Computed values

r2SCAN gives Nb<sub>2</sub>PuBa<sub>3</sub>O<sub>9</sub> (space group P-3m1) a unit cell volume of 226.6 Å³, a number of formula units Z of 1 and a volume per atom of 15.11 Å³.
PBEsol gives alpha-Ti<sub>3</sub>Au (space group Pm-3m) a unit cell volume of 64.79 Å³ and a number of formula units Z of 1.
r2SCAN predicts that Cu<sub>2</sub>Ge (space group Fm-3m) has a unit cell volume of 178.0 Å³ and a number of formula units Z of 4.
r2SCAN gives VNbCAs (space group P-3m1) a unit cell volume of 104.8 Å³ and a number of atoms in the cell of 8.